Crystal  Symmetry  Functional  Remark  Result
VPt₃/Si(111) stack  -  r2SCAN with HSE06 band edges  this method failed its lab check  n-type barrier height 0.70 eV; p-type barrier height 0.42 eV
Cs₂CoVS₄  No. 70  r2SCAN+rVV10  -  hole effective mass along [100] 0.99 mₑ; m*h,∥c 9.3 mₑ
molybdenum triboride  No. 166  r²SCAN  -  ε″ (interband, 0.5 eV) 19; ε″ (interband, 0.75 eV) 15; ε″ (interband, 1 eV) 14; ε″ (interband, 1.25 eV) 16; ε″ (interband, 1.5 eV) 17; ε″ (interband, 2 eV) 14
lanthanum diiodide  No. 139  r2SCAN+rVV10  -  ΔHf -1.65 eV per atom